DFT results

CrMoF5 in P21/c by r2SCAN+U → elastic constant (C11) 46.8 GPa, elastic constant (C12) 40.1 GPa, elastic constant (C13) 26.2 GPa, elastic constant (C22) 80.6 GPa, elastic constant (C23) 46.3 GPa, elastic constant (C33) 58.3 GPa
Cu$_{2}$Ni$_{5}$Sn in I4/mmm, No. 139 by vdW-DF-cx (remark: doubtful: it includes the strain energy of another functional's geometry) → formation energy -0.04 eV per atom
CHf$_{4}$S$_{5}$ in C2/m, No. 12 by r2SCAN → mean Bader charge (Hf) 2.06 e, mean Bader charge (C) -2.28 e, mean Bader charge (S) -1.19 e
Cs2SCl4 in I4/mmm by r2SCAN+rVV10 → mean Bader basin volume (Cs) 37.4 Å³, mean Bader basin volume (S) 23.0 Å³, mean Bader basin volume (Cl) 32.0 Å³
MnGe(BO3)2 in R-3, (10-14) surface, ending in O over O and B by r2SCAN+U → outer atoms move out from slab middle (O) -0.11 Å
O$_{6}$Pb$_{2}$TiZr in P4mm, No. 99 by r2SCAN → mean phonon frequency (Pb) 69 cm-1, mean phonon frequency (Zr) 224 cm-1, mean phonon frequency (Ti) 328 cm-1, mean phonon frequency (O) 373 cm-1
Al4PAs3 in P-4m2, Cd substituting for Al (next to 4 As), 1 in 16 by r2SCAN+rVV10 → calculated widest gap near the Fermi level 1.372 eV, calculated gap between filled and empty levels 0.000 eV
CsIn$_{5}$S$_{8}$ in C2/m, No. 12 by r2SCAN → net magnetic moment 0.00 μB per atom
CaSe$_{2}$ in Pa$\bar{3}$, No. 205 by r2SCAN+rVV10 → shear modulus 14.8 GPa, Young's modulus 39.8 GPa, Poisson ratio 0.35, density 3.93 g/cm³, hydrostatic bulk modulus 43.4 GPa, universal anisotropy index 0.25
Al$_{9}$Fe$_{3}$Mg in C2/m, No. 12 by r2SCAN with spin–orbit coupling → magnetic anisotropy constant 0.13 MJ/m³, magnetic anisotropy energy 0.051 meV per magnetic atom, magnetic anisotropy field 1.1 T, magnetic hardness parameter 1.35, bound on the energy product 18 kJ/m³, spin magnetisation 0.30 T
Sc3CoRu2 in Cmmm by r2SCAN → calculated band gap 0.00 eV
Rh$_{2}$RuSc$_{3}$ in P4/mmm, No. 123 by r2SCAN → interband ε2 (0.5 eV) 80, interband ε2 (0.75 eV) 49, interband ε2 (1 eV) 34, interband ε2 (1.25 eV) 23, interband ε2 (1.5 eV) 17, interband ε2 (2 eV) 10
Ag$_{2}$Au$_{2}$SeTe in Cmm2, No. 35 by vdW-DF3-opt1 → volume 24.9 Å³ per atom
As$_{2}$La$_{5}$Sb$_{2}$ in Cmce, No. 64 by r2SCAN+rVV10 → nearest neighbours (La–As) 3.08 Å, nearest neighbours (La–Sb) 3.20 Å
LiPa$_{5}$S$_{8}$ in C2, No. 5 by r2SCAN → nearest neighbours (Li–S) 2.65 Å, nearest neighbours (Pa–S) 2.74 Å
F$_{4}$MgSn in Cmc2$_{1}$, No. 36 by r2SCAN → mean Bader basin volume (Mg) 4.6 Å³, mean Bader basin volume (Sn) 21.4 Å³, mean Bader basin volume (F) 14.4 Å³
Mg$_{2}$Sn$_{2}$Sr in I4/mmm, No. 139, +1.2% uniaxial strain along [110] by LAK → density of states within about 0.2 eV of the Fermi level 0.292 states/eV per atom, energy relative to the unstrained cell 0.483 meV/atom, uniaxial stress, positive in tension 0.491 GPa
CaSn$_{2}$SrTe$_{4}$ in P2/m, No. 10, p-type transport by HSE06 with spin–orbit coupling → Seebeck coefficient at 300 K (doping 1e+18 per cm³) 324 μV/K, Seebeck coefficient at 300 K (doping 1e+19 per cm³) 149 μV/K, Seebeck coefficient at 300 K (doping 1e+20 per cm³) 62 μV/K, Seebeck coefficient at 300 K (doping 1e+21 per cm³) 35 μV/K
monoclinic NaS$_{2}$Sb, conduction-band electrons by HSE06 with spin–orbit coupling → highest power factor over relaxation time (300 K) 21 ×10¹⁰ W/(m K² s), highest power factor over relaxation time (600 K) 58 ×10¹⁰ W/(m K² s), highest power factor over relaxation time (900 K) 93 ×10¹⁰ W/(m K² s)
Fe$_{3}$Si(100) deposited on ThOTe(001) by r2SCAN+rVV10 (remark: this method failed a lab check: work of separation) → work of separation 1.66 J/m²
Ag$_{2}$AuMg$_{3}$ in P4/mmm, No. 123 by SevenNet-0 (machine-learned potential) → formation energy -0.37 eV per atom
HfSbY(100) surface in P4/nmm, No. 129, 8.5 Å film by PBEsol → density of states within about 0.2 eV of the Fermi level 1.199 states/eV per atom
HfO$_{3}$Zn in R$\bar{3}$, No. 148 by HSE06+BSE → refractive index at 589 nm with excitons 2.160
Ca$_{2}$FeO$_{3}$ in Immm, No. 71 by LDA → density of states within about 0.2 eV of the Fermi level 0.494 states/eV per atom, spin polarisation near the Fermi level -70.62 %